Calculated properties

[r2SCAN+rVV10] Nb2CN (R-3m): unit cell volume (hexagonal axes) = 132.4 Å³, number of formula units Z = 3